When Zn2PoO3Cl2 (Pnma) is calculated with r2SCAN+rVV10, the magnetic moment per formula unit is 0.00 μB.
We ran DFT (LDA) on TiPt2CoGe2 (P-6m2) and found that its magnetic moment is 0.33 μB per formula unit.
When K3Na2Hg3 (P6_3/mcm) is calculated with r2SCAN+rVV10, the magnetic moment is 0.00 μB per formula unit.
When gadolinium oxyfluoride (P4/nmm) is calculated with B3LYP (remark: other calculations of this phase find no net moment), the total magnetic moment per formula unit is 7.00 μB.
When SiVN2F2 (Pm) is calculated with LDA+U (remark: another spin order may be lower), the total magnetic moment is 1.00 μB per formula unit.
We ran r2SCAN+D4 on LiCuTeBr6 (R3) and found that its net moment is 0.00 μB/formula unit.
When Au5Cd (C2/m) is calculated with DFT-r2SCAN, the total magnetic moment is 0.00 μB per formula unit.
When Be3GaAsTe3 (R3m) is calculated with DFT-r2SCAN, the magnetic moment is 0.00 μB per formula unit.
When Fe2Co2Pd3 (R3m) is calculated with SOGGA (remark: another spin order may be lower), the total spin moment per formula unit is 9.88 μB.
When Ta2Zn4N (R-3m) is calculated with DFT-r2SCAN, the magnetic moment per formula unit is 0.00 μB.
We ran DFT-PBEsol on FeSbTe (Pnma) (remark: not the ground state) and found that its total spin moment per formula unit is 2.34 μB.
We ran MS1 on Cr2FePtNi2 (P4mm) (remark: another spin order may be lower) and found that its total spin moment per formula unit is 5.68 μB.
When Li4Sr2MgSi2N6 (C2/m) is calculated with DFT-r2SCAN, the magnetic moment is 0.00 μB/formula unit.
When Fe4CoNi (P2/m) is calculated with HSE12s (remark: another spin order may be lower), the magnetic moment is 16.42 μB per formula unit.
We ran DFT-r2SCAN on Ca2Mn3Sb2O12 (R3) (remark: the magnetic order is undecided) and found that its total magnetic moment is 1.00 μB per formula unit.
We ran DFT-HSE06 on YSc2N3 (P-3m1) and found that its total magnetic moment per formula unit is 0.00 μB.
When K2NbVO6 (R3m) is calculated with DFT-r2SCAN, the total spin moment per formula unit is 0.00 μB.
When Ir2MnZn5 (I4/mmm) is calculated with DFT-r2SCAN (remark: another spin order may be lower), the magnetic moment is 3.89 μB/formula unit.
When InNbS2 (P-6m2) is calculated with r2SCAN+rVV10, the total spin moment per formula unit is 0.00 μB.
We ran DFT-r2SCAN on Na2Zn11S12 (P-4m2) and found that its net moment m per formula unit is 0.00 Bohr magnetons.
When Ag16B15NO32 (P1) is calculated with r2SCANh, the total magnetic moment is 0.00 μB per formula unit.
We ran r2SCAN+rVV10 on Se8S (P2/c) and found that its net moment is 0.00 μB/formula unit.
We ran r2SCAN+rVV10 on ScInTe3 (R3m) and found that its total magnetic moment is 0.00 μB/formula unit.
When Nb12Mn3Sn (Fm-3) is calculated with DFT-r2SCAN, the total magnetic moment is 4.27 μB/formula unit.
When K2Sn(OH)6 (R-3) is calculated with DFT-HSE06, the total spin moment is 0.00 μB per formula unit.
When Fe3Pt2Ni (P4/mmm) is calculated with optPBE-vdW (remark: another spin order may be lower), the total spin moment is 9.72 μB per formula unit.
When Li3CaTaO5 (Cm) is calculated with DFT-r2SCAN, the net moment m per formula unit is 0.00 Bohr magnetons.
When ThCl2F2 (R-3m) is calculated with r2SCAN+rVV10, the total magnetic moment is 0.00 μB per formula unit.
When VMo2S5Se (P3m1) is calculated with HISS (remark: another spin order may be lower), the total magnetic moment is 1.01 μB/formula unit.
We ran DFT-r2SCAN on MgVN2 (P2/c) and found that its total magnetic moment is 0.00 μB/formula unit.
We ran DFT-r2SCAN on CoPt2Pd (P4/mmm) and found that its magnetic moment is 3.02 μB/formula unit.
When Ni21Ga2B6 (Fm-3m) is calculated with DFT-PBE, the net magnetic moment is 0.00 μB/formula unit.